Ni6Sn2GeSi in P-6m2, #187 by PBEsol -> cell volume 134.6 Å³, number of formula units Z 1
TiWSn4 in Fdd2, #43 by PET-OMAD-S (machine-learned potential) -> unit cell volume (Z = 8) 998.2 Å³
Cs2TaCl4I2 in I4/mmm, #139 by r2SCAN+SOC -> cell volume V 647.3 Å³, number of atoms in the cell 18
WMoSe2S2 in P-6m2, #187 by HSE06+D3 -> unit-cell volume 106.4 Å³, number of formula units Z 1
LiPbIrF6 in R3, #146 by r2SCAN -> unit cell volume (hexagonal axes, Z = 3) 370.7 Å³
In3Ga3NPSb4 in Pmm2, #25 by SOGGA -> unit cell volume (Z = 1) 310.1 Å³, volume per atom 25.84 Å³
I2Cl in P1 by r2SCAN+D3(BJ) -> unit-cell volume (Z = 2) 238.3 Å³
Ti2CN in Cmmm by PET-OMAD-S (machine-learned potential) -> volume of the conventional unit cell (Z = 6) 229.3 Å³